Computed values

Rh2AlBa5O11 [No. 62] by DFT-r2SCAN -> electron effective mass m_e* along the b direction 5.5 m0, m_e* along c 11 m0
CuSrSbOSe2 [No. 11] by DFT-r2SCAN -> Fröhlich polaron constant α of conduction electrons 1.67, electron polaron binding energy E_p 40 meV, averaged LO-phonon energy E_LO 23 meV
tetragonal VSmO4 [No. 141], holes by r²SCAN + spin-orbit coupling -> thermoelectric power at 900 K and a carrier density of 1e+18 cm⁻³ 886 μV/K, thermoelectric power at 900 K and a carrier density of 1e+19 cm⁻³ 688 μV/K, thermoelectric power at 900 K and a carrier density of 1e+20 cm⁻³ 490 μV/K, thermoelectric power at 900 K and a carrier density of 1e+21 cm⁻³ 292 μV/K
YCr2B6 [Immm] by DFT-r2SCAN -> rigidity modulus 186 GPa, E-modulus 428 GPa, ν 0.15, theoretical density 5.17 g cm⁻³, bulk modulus 203 GPa, elastic anisotropy index Aᵁ 0.24
ordered Hf0.5Zr0.5Ge2 [No. 38] by DFT-r2SCAN -> Bader volume averaged over Hf sites 14.3 Å³, Bader volume averaged over Zr sites 14.4 Å³, Bader volume averaged over Ge sites 19.9 Å³
MgCeS3 [No. 11] by DFT-r2SCAN -> distance between the nearest magnesium and sulfur atoms 2.54 Å, distance between the nearest cerium and sulfur atoms 2.76 Å
Br as an interstitial at the interface of GaAs on Ge(001), 1.55×10¹⁴ per cm² by DFT-HSE06 (remark: another sort of site lies lower) -> ΔE (interstitial in Ge bulk minus main interface site) 0.05 eV, interfacial interstitial energy relative to the main interface site 0.00 eV
MgCdZn2S4 [I-42m] by PET-MAD-S 1.6+D3(BJ) (machine-learned potential) (remark: without LO-TO splitting) -> maximum zone-center phonon frequency (no LO-TO splitting) 382 1/cm